Ni6PtSb (Fm-3m) was studied in r²SCAN, where its reflectance (450 nm) equals 57 %, its reflectance (550 nm) equals 65 %, its reflectance (633 nm) equals 68 % and its reflectance (650 nm) equals 69 %. MgEr2Se4 spinel was studied in r2SCAN+rVV10, where its highest phonon frequency equals 291 cm-1, its highest longitudinal phonon frequency at gamma equals 291 cm-1, its mean phonon frequency equals 143 cm-1, its Debye temperature of the mean phonon frequency equals 275 K, its widest phonon gap equals 32 cm-1 and its zero point energy equals 26.6 meV/atom. Within MACE-MPA-0 (machine-learned potential), AgY4La (P4/mmm) (remark: without LO-TO splitting) is found to have a highest zone-center phonon frequency of 117 cm⁻¹. Sn5Ge2Pb3 (Imm2) was studied in MACE-MPA-0 (machine-learned potential), where its shear modulus (Hill average) equals 5.43 GPa, its Young's modulus (Hill average) equals 15.45 GPa, its Poisson's ratio (Hill average) equals 0.423, its longitudinal speed of sound in a polycrystal equals 2.508 km/s, its transverse speed of sound in a polycrystal equals 0.918 km/s and its elastic Debye temperature equals 94.81 K.